Calculated properties

Zn4B6O13 in I-43m, No. 217 by r2SCAN, quasi-harmonic to first order, at constant pressure, with the electrons' part, if any => heat capacity at constant pressure at 300 K by r2SCAN 322 J/(mol K)
titanium molybdenum boride (TiMoB2) in Amm2, No. 38 by r2SCAN, quasi-harmonic to first order, at constant pressure, with the electrons' part, if any => heat capacity at constant pressure at 300 K by r2SCAN 70.8 J/(mol K)
YRhB2O6 in C2/c, No. 15 by r2SCAN, quasi-harmonic to first order, at constant pressure, with the electrons' part, if any => heat capacity at constant pressure at 300 K by r2SCAN 155 J/(mol K)
Y2HfO5 in Cmcm by r2SCAN, quasi-harmonic to first order, at constant pressure, with the electrons' part, if any => heat capacity at constant pressure at 300 K by r2SCAN 158.4 J/(mol K)
lanthanum ruthenium rhodium boride (La2RuRh4B4) in Fmmm, No. 69 by r2SCAN, quasi-harmonic to first order, at constant pressure, with the electrons' part, if any => heat capacity at constant pressure at 300 K by r2SCAN 234 J/(mol K)
lanthanum hafnium nitride (LaHf3N4) in R-3m, No. 166 by r2SCAN, quasi-harmonic to first order, at constant pressure, with the electrons' part, if any => heat capacity at constant pressure at 300 K by r2SCAN 164.8 J/(mol K)
osmium iridium silicide (Os11IrSi12) in P4/mmm, No. 123 by r2SCAN, quasi-harmonic to first order, at constant pressure, with the electrons' part, if any => heat capacity at constant pressure at 300 K by r2SCAN 545 J/(mol K)
MgPdF6 in R-3 by r2SCAN, quasi-harmonic to first order, at constant pressure, with the electrons' part, if any => heat capacity at constant pressure at 300 K by r2SCAN 161.6 J/(mol K)
barium oxide (BaO) in F-43m, No. 216 by r2SCAN, quasi-harmonic to first order, at constant pressure, with the electrons' part, if any => heat capacity at constant pressure at 300 K by r2SCAN 45.8 J/(mol K) [measured: BaO (Fm-3m): heat capacity 47.8 J/(mol K) (298 K)]
LaNiAsO6 in P6322, No. 182 by r2SCAN, quasi-harmonic to first order, at constant pressure, with the electrons' part, if any => heat capacity at constant pressure at 300 K by r2SCAN 161.1 J/(mol K)
TiZn3Ga3 in R-3m by r2SCAN, quasi-harmonic to first order, at constant pressure, with the electrons' part, if any => heat capacity at constant pressure at 300 K by r2SCAN 170.8 J/(mol K)
scandium vanadium germanide (ScV6Ge6) in P6/mmm, No. 191 by r2SCAN, quasi-harmonic to first order, at constant pressure, with the electrons' part, if any => heat capacity at constant pressure at 300 K by r2SCAN 303 J/(mol K)